{"compound": "Al₄FeY₂Ge₂", "space_group": "I4/mmm", "method": "r²SCAN", "mean local plus induced spin moment per Fe atom [μ_B]": 0.76}
{"compound": "Cu₂NiLa", "space_group": "R3m", "method": "r²SCAN", "bulk modulus K [GPa]": 89}
{"compound": "Co₂RbCs₂F₇", "space_group": "Imm2", "method": "r²SCAN+U", "TN [K]": 67, "MFA critical temperature Tc [K]": 126, "paramagnetic Curie–Weiss temperature [K]": -132, "bandwidth of the spin-wave dispersion [meV]": 22, "highest magnon speed [km s⁻¹]": 8.9}
{"compound": "ZrPt5As", "space_group": "P4/mmm", "method": "r²SCAN", "mean Bader charge on zirconium atoms [e]": 2.00, "mean Bader charge on platinum atoms [e]": -0.47, "mean Bader charge on arsenic atoms [e]": 0.35}
{"compound": "InCu₁₆B₁₅S₃₂", "space_group": "P4̄", "method": "B3LYP", "ΔHf [eV/atom]": -0.43}
{"compound": "In₂SbAs", "space_group": "P4/mmm", "method": "DFT-LDA", "volume [Å³/atom]": 24.5}
{"compound": "Pt₂ZrS₂Se₄", "space_group": "C2/m", "method": "HSE06+D3(BJ)", "ΔHf [eV/atom]": -0.86}
{"compound": "RuV₇", "space_group": "Im3̄m", "method": "r²SCAN", "calculated bandgap [eV]": 0.00}